When hole transport in Cd5TeS4 [R3m] is calculated with r2SCAN with spin–orbit coupling (remark: The undoped crystal's own electrons and holes change the coefficient by 10 μV/K or more up to 10¹⁹ per cm³ at 300 K, up to 10¹⁹ at 600 K and up to 10²⁰ at 900 K, and the second set's often at heavier doping and lower temperature too. Those values, of which some even have their sign reversed, hang on the gap, and on giving electrons and holes the same relaxation time. r2SCAN can close a real gap. HSE06 gives these bands a gap of 0.31 eV), the highest power factor over relaxation time (with a coefficient of at least 100 microvolt per K, 600 K) is 3.1 ×10¹⁰ W/(m K² s).

We ran r2SCAN meta-GGA on HfNF [P21/c] (600 K) and found that its median free path (heat carriers) is 2.1 nm, its median speed (heat carriers) is 3.3 km/s and its median lifetime (heat carriers) is 1.0 ps.